Pd2Tl (Pnma) by DFT-r2SCAN => plasma frequency ωp 4.74 eV, RMS Fermi velocity 6.01 ×10⁵ m/s, ρ0λ product 14.8 ×10⁻¹⁶ Ω m², ħω_p,min 2.94 eV, largest principal plasma frequency 6.08 eV, product of resistivity and electron mean free path along the most favourable axis 11.0 ×10⁻¹⁶ Ω m²
Cs2RbP2 (C2/c) by r2SCAN+rVV10 => plasma frequency ωp 0.22 eV, RMS Fermi velocity 0.91 ×10⁵ m/s, ρ0λ product 952 ×10⁻¹⁶ Ω m², ħω_p,min 0.14 eV, largest principal plasma frequency 0.27 eV, product of resistivity and electron mean free path along the most favourable axis 685 ×10⁻¹⁶ Ω m²